Computed values

Within MACE-MPA-0+D3(BJ) (machine-learned potential), CsKS (space group F-43m) is found to have a lowest optical phonon frequency at Γ (imaginary shown as negative) of 90.27 cm-1.
the (010) MnFe8Rh3 surface (space group Pmmm) was studied in r2SCAN meta-GGA, where its γ_surf equals 2.3 J/m2.
Cs4Ce3YSe8 (space group R-3m) was studied in r²SCAN+rVV10, where its principal EFG component V_zz at the Y site equals 1.53 ×10²¹ V/m² and its asymmetry parameter of the electric field gradient at Y equals 0.00.
MgPt5Ga (space group P4/mmm) was studied in r2SCAN meta-GGA, where its ΔE_f equals -0.5 eV per atom.
ordered CuAlTe1.5Se0.5 (space group C2) was studied in HSE06 hybrid DFT, where its calculated energy gap equals 2.0 eV.
Ca2ZrSe4 (space group Pbam) was studied in r²SCAN+rVV10, where its 4d-projected electron count per Zr site in the occupied bands equals 2.5, its 4p-projected electron count per Se site in the occupied bands equals 5.0 and its band center ε_4p − E_VBM of occupied Se states equals -2.18 eV.
Within r2SCAN meta-GGA, V3Ru (space group Cmcm) is found to have a N_3d(E_F) of V in states/(eV·V atom) of 0.45 and a N_4d(E_F) of Ru in states/(eV·Ru atom) of 0.21.
ScTa2Ga4 (space group I4/mmm) (-0.75% biaxial strain in the (001) plane) was studied in LDA+SOC, where its average volume per atom equals 16 Å³/atom.
Sr2ZrTiO6 (space group P21/c) was studied in r2SCAN meta-GGA, where its ΔE_f equals -3.6 eV per atom.
Within r²SCAN+rVV10 shifted to the HSE06 gap, Bi4(P2Se6)3 (space group P-1) is found to have a calculated absorption onset energy minus bandgap of 0.19 eV, a direct optical absorption onset E_onset at 10 μm⁻¹ of 2.55 eV, an α_dir(589 nm) of 0.00 per μm and a theoretical maximum power conversion efficiency of a 0.5 μm thick solar cell from direct absorption of 16.5 %.
YP7 (space group P2_1/c) was studied in r2SCAN meta-GGA, where its bulk modulus K equals 63 GPa.
Pna21 MgGeN2(010) on R-3c Fe2O3(01-12) was studied in r²SCAN+rVV10, where its work of separation per unit area equals 2.88 J/m2, its shortest nearest-neighbour distance across the interface equals 1.85 angstrom and its dipole potential step across the interface equals -0.605 eV.
Within r2SCAN meta-GGA, MgAl (space group I4_1/a) is found to have an average QTAIM atomic volume of Mg of 7.6 Å3 and an average QTAIM atomic volume of Al of 32.5 Å3.
The W_Zn defect in Zn2WO4 (space group C2/c) (in the growth that favours it most) was studied in r²SCAN with HSE06 band edges, where its formation energy E_f of the defect with charge +1 for a Fermi level at the top of the valence band equals 2.29 eV, its formation energy E_f of the defect with charge 0 for a Fermi level at the top of the valence band equals 2.85 eV, its formation energy E_f of the defect with charge -2 for a Fermi level at the top of the valence band equals 6.02 eV and its formation energy E_f of the defect with charge -3 for a Fermi level at the top of the valence band equals 7.54 eV.
Within r²SCAN with HSE06 band edges, NiSi/BP(001) (remark: this method failed a lab check: a barrier's change between two contacts on one III–V crystal; this method failed a lab check: a barrier's change between two nitrides or other such compounds on Si or Ge) is found to have a barrier height Φ_Bn of 1.36 eV and a barrier height Φ_Bp of 0.58 eV.
Within r2SCAN meta-GGA, Ca5Mg4 (space group C2/m) is found to have a plasma frequency ω_p of 4.02 eV, a root mean square (RMS) electron velocity on the Fermi surface of 4.92 ×10⁵ m/s, a product of resistivity and mean free path of 16.5 ×10⁻¹⁶ Ω m², a ħω_p,min of 3.68 eV, a highest plasma frequency ω_p in any direction of 4.46 eV and a resistivity scaling figure of merit ρλ for the best axis of 13.4 ×10⁻¹⁶ Ω m².
Zr3C2N (space group P-3m1) was studied in MACE-MPA-0 (machine-learned potential), where its lowest optical phonon frequency at Γ (imaginary shown as negative) equals 127.9 cm-1.
A sheet of SrH2S2 (two layers, turned 180°, H over S) was studied in rVV10, where its binding energy per unit area between the two layers equals 0.221 J/m2.
Within r²SCAN+rVV10, Fm-3m Pd(110) on F-43m BP(110) is found to have a shortest nearest-neighbour distance across the interface of 2.10 angstrom and a dipole potential step across the interface of -0.594 eV.
RhAl2In (space group I-4m2) was studied in DFT (PBEsol), where its ρλ perpendicular to the c-axis equals 10.80 10⁻¹⁶ Ω m² and its ρ × λ parallel to the c axis equals 14.30 10⁻¹⁶ Ω m².
Mn3Cr2Ge3O12 (space group Ia-3d) was studied in r²SCAN+U, where its highest magnetic moment on any atom equals 4.41 μ_B, its J_s equals 1.12 T and its energy of the lowest non-ferromagnetic order relative to the ferromagnetic state equals 1 meV per magnetic atom. Experiment gives Mn3Cr2Ge3O12 (Ia-3d) a saturation moment per atom of 0.51 μB (garnet, extrapolated to 0 K; not saturated at 60 kOe).
Within HSE06 hybrid DFT, the Hg_Ga defect (site 2 of 2) in In2Ga3AlAs6 (space group P-4m2) (1 in 6) (remark: doubtful: it includes the strain energy of another functional's geometry) is found to have a substitutional energy of 1.7 eV.
Electrons in MgMoO4 (space group I41/amd) was studied in HSE06 with spin–orbit coupling, where its maximum power factor divided by relaxation time at 300 K with a Seebeck coefficient magnitude of at least 100 μV/K equals 5.6 ×10¹⁰ W/(m K² s).
Within r²SCAN shifted to the HSE06 gap, Na2NpO2F4 (space group C2/m) is found to have a 589 nm refractive index along an indicatrix axis inclined at 33° to a of 1.50, a real part of the refractive index for E ∥ b at 589 nm of 1.59 and a refractive index at 589 nm at 50° to the c axis of 1.73.